Compound  Symmetry  Functional  Result
monoclinic Ba3Al2ThO8 (barium aluminum thorium oxide)  #4  r2SCAN, harmonic  upper-to-lower edge frequency ratio of the lowest phonon band gap (r2SCAN, 1 if no gap) 1.03; zero-point energy (r2SCAN) 59.5 meV/atom; r2SCAN vibrational entropy at 298 K 342 J/(mol K)
TiNbMo  I4mm  DFT-r2SCAN  ΔE_hull 39 meV/atom; E_coh 5.64 eV/atom; total density of states (TDOS) at EF 1.35 per eV per atom; γ_band 9.54 mJ/(mol K²); theoretical density 7.84 g/cm3
rhombohedral Ti5Si (titanium silicide)  #155  PBEsol+DMFT  γ 14.010 mJ/(mol K²)
orthorhombic ScInTe3 (scandium indium telluride)  #36  self-consistent phonons (a learned potential corrected by r2SCAN+rVV10, on DFT's structure as the potential relaxed it when warm)  σ^A (300 K, SCPH, r2SCAN-corrected MLIP, no zero-point motion) 0.23; static frequency of the softest cell-doubling mode at 300 K (SCPH, r2SCAN-corrected potential) -2 1/cm; static ω(Γ) of the lowest optical branch at T = 300 K (SCPH, ML potential corrected to r2SCAN) 32 1/cm; lowest static mode wavenumber in the superlattice at 300 K from SCPH using an r2SCAN-corrected machine-learned force field -2 1/cm; vibrational entropy at 300 K from SCPH with an r2SCAN-corrected machine-learning potential 218.5 J/(mol K); SCPH phonon free energy at 300 K using a machine-learned potential corrected to r2SCAN -56.1 meV/atom
Sr8In2P  C2/m  DFT-r2SCAN  ΔE_hull 62 meV/atom; E_coh 2.53 eV/atom; total density of states (TDOS) at EF 0.60 per eV per atom; γ_band 15.6 mJ/(mol K²); theoretical density 3.24 g/cm3
tetragonal Y-In-Al compound Y12In3Al  #123  DFT-r2SCAN  ΔE_hull 43 meV/atom; E_coh 4.07 eV/atom; total density of states (TDOS) at EF 0.72 per eV per atom; γ_band 27.2 mJ/(mol K²); theoretical density 5.21 g/cm3
trigonal BiMgTeO6  #163  DFT-r2SCAN  ΔE_hull 57 meV/atom; E_coh 4.11 eV/atom; total density of states (TDOS) at EF 0.25 per eV per atom; γ_band 5.31 mJ/(mol K²); theoretical density 6.83 g/cm3; heat of formation with spin-orbit effects included -1.454 eV/atom
orthorhombic RuB2 (ruthenium boride)  #59  DFT-r2SCAN  phonon contribution to the entropy (T = 50 K) 1.2 J/(mol K); phonon contribution to the entropy (T = 100 K) 6.6 J/(mol K); phonon contribution to the entropy (T = 200 K) 22.5 J/(mol K); phonon contribution to the entropy (T = 298 K) 39.0 J/(mol K); phonon contribution to the entropy (T = 600 K) 79.8 J/(mol K); phonon contribution to the entropy (T = 1000 K) 115.2 J/(mol K)
HfTaMn2  P4/mmm  PBEsol+DMFT  γ 11.728 mJ/(mol K²)
tetragonal Ca2Ni5C3 (calcium nickel carbide)  #127  DFT-r2SCAN  ΔE_hull 7 meV/atom; E_coh 5.21 eV/atom; total density of states (TDOS) at EF 0.60 per eV per atom; γ_band 14.2 mJ/(mol K²); theoretical density 5.27 g/cm3
rhombohedral Nb-Zn-Al compound Nb2Zn3Al  #166  DFT-r2SCAN  ΔE_hull 0.0 meV/atom; E_coh 3.80 eV/atom; total density of states (TDOS) at EF 0.50 per eV per atom; γ_band 7.14 mJ/(mol K²); theoretical density 7.57 g/cm3
Li4Sr2CaSb4  Immm  DFT-r2SCAN  ΔE_hull 1 meV/atom; E_coh 3.04 eV/atom; total density of states (TDOS) at EF 0.09 per eV per atom; γ_band 2.3 mJ/(mol K²); theoretical density 4.38 g/cm3; heat of formation with spin-orbit effects included -1.025 eV/atom